La<sub>2</sub>Au (Pnma) / r2SCAN meta-GGA / plasma frequency 2.81 eV / rms Fermi velocity 3.25 ×10⁵ m/s / resistivity times mean free path 20.9 ×10⁻¹⁶ Ω m² / lowest plasma frequency 2.13 eV / highest plasma frequency 3.10 eV / resistivity times mean free path along best axis 16.2 ×10⁻¹⁶ Ω m²
Heusler Ni<sub>2</sub>TiGa, (100) surface, a half layer of Ni termination above TiGa / r2SCAN meta-GGA / work function 4.41 eV
a-Al–N (50 at.% Al and 50 at.% N), Na<sub>i</sub> defect, arithmetic mean over sites / HSE06 hybrid DFT (remark: this method missed its lab check in oxides; a learned potential made the glass; only 1 of 6 sites gave a value) / vertical level above valence band (charge 0 to +1) 0.75 eV / vertical level below conduction band (charge 0 to +1) 2.72 eV
IrCo<sub>3</sub>Ag<sub>3</sub>Cu (P-4m2) / PBEsol+DMFT / largest lasting moment of a d shell in the paramagnet 1.733 μB / largest instantaneous moment of a d shell 1.910 μB
Ba<sub>4</sub>Hf<sub>3</sub>S<sub>10</sub> (I4/mmm), hole transport / r2SCAN + SOC (remark: The undoped crystal's own electrons and holes change the coefficient by 10 μV/K or more up to 10¹⁹ per cm³ at 900 K, and the second set's often at heavier doping and lower temperature too. Those values hang on the gap, and on giving electrons and holes the same relaxation time. r2SCAN usually makes a gap too narrow. HSE06 gives these bands a gap of 1.43 eV) / Seebeck coefficient at 300 K (doping 1e+18 per cm³) 648 μV/K / Seebeck coefficient at 300 K (doping 1e+19 per cm³) 452 μV/K / Seebeck coefficient at 300 K (doping 1e+20 per cm³) 268 μV/K / Seebeck coefficient at 300 K (doping 1e+21 per cm³) 104 μV/K
Li<sub>2</sub>In<sub>2</sub>GeS<sub>6</sub> (Cc), hole transport / r2SCAN + SOC / Seebeck coefficient at 900 K (doping 1e+18 per cm³) 760 μV/K / Seebeck coefficient at 900 K (doping 1e+19 per cm³) 562 μV/K / Seebeck coefficient at 900 K (doping 1e+20 per cm³) 365 μV/K / Seebeck coefficient at 900 K (doping 1e+21 per cm³) 180 μV/K
CaTi<sub>2</sub>WO<sub>8</sub> (C2/m), (100) surface, 7.0 Å thick film / HISS (remark: doubtful: it includes the strain energy of another functional's geometry) / surface energy 0.41 J/m2
YTi4N6 (Cmcm) / r2SCAN meta-GGA / bulk modulus 238 GPa
CsK<sub>2</sub>RhO<sub>2</sub> (I4/mmm), (001) in-plane biaxial strain of +2% / HSE06 hybrid DFT / net moment 0.33 μB/atom
ThZn3Ga (I4mm) / r2SCAN meta-GGA / wavelength (dip in reflectance) 550 nm / reflectance (dip in reflectance) 55 %
Rh<sub>4</sub>Cu<sub>3</sub>Ge (I4/mmm) / r2SCAN meta-GGA / shear modulus 70.7 GPa / Young's modulus 191 GPa / Poisson ratio 0.35 / density 10.9 g/cm³ / hydrostatic bulk modulus 214 GPa / universal anisotropy index 2.5
Mn<sub>5</sub>CrO<sub>12</sub> (C2/m), 600 K / r2SCAN+U+rVV10 / cubic forces at classical thermal displacements percent of harmonic 18 / four phonon percent of heat carrying phonons scattering 9
film of NiAl(110) on Ta<sub>2</sub>O<sub>5</sub>(110) / r2SCAN+rVV10 with HSE06 band edges / electron barrier 1.54 eV
Mg<sub>2</sub>TiIr<sub>2</sub> (Cmmm) / r2SCAN meta-GGA / mean Bader basin volume (Mg) 10.1 Å³ / mean Bader basin volume (Ti) 8.3 Å³ / mean Bader basin volume (Ir) 28.7 Å³
LaCoO3 (R-3c) / r2SCAN+U / net moment 0.00 μB/atom; vs experiment: LaCoO3 (phase not stated): saturation moment per atom 0.12 μB (10 K, tensile-strained epitaxial film on LSAT(110), magnetization curve)
BaSnP<sub>2</sub> (C2/c) / r2SCAN+rVV10 / energy of formation -0.75 eV/atom
TlCr(SO4)2 (C2/m) / r2SCAN+U shifted to the HSE06 gap / refractive index at long wavelengths 1.73 / electronic permittivity 3.01 / refractive index at 589 nm 1.76 / birefringence at long wavelengths 0.026 / birefringence at 589 nm 0.027 / Abbe number 43
La<sub>3</sub>Bi<sub>2</sub>Se (P-3m1) / r2SCAN+rVV10 / elastic constant (C11) 101 GPa / elastic constant (C12) 31.2 GPa / elastic constant (C13) 45.8 GPa / elastic constant (C33) 85.0 GPa / elastic constant (C44) 50.7 GPa / elastic constant (C14) 20.6 GPa
La3MnIn3Ge2 (P-62m) / r2SCAN meta-GGA / field gradient Vzz (Ge) -12.4 ×10²¹ V/m² / field gradient's asymmetry (Ge) 0.00 / quadrupole coupling size (Ge) 58.7 MHz / highest NQR line (Ge) 9.79 MHz
Mg<sub>6</sub>SiO<sub>8</sub> (Fm-3m) / HSE06 hybrid DFT / volume 9.5 Å³/atom
Fr<sub>2</sub>KTlBr<sub>6</sub> (Fm-3m) / r2SCAN+rVV10 / mean electron mass 0.46 m_e
Au4Cu2Zn3 (C2/m), (010) surface, 7.6 Å film / HSE06 hybrid DFT (remark: doubtful: it includes the strain energy of another functional's geometry) / surface energy 1.15 J/m2
Y<sub>4</sub>IrSe<sub>2</sub> (Cmcm) / r2SCAN+rVV10 / net moment 0.04 μB/atom
CsCaGeTe<sub>3</sub> (P-31m) / r2SCAN+rVV10 / energy of formation -1.06 eV/atom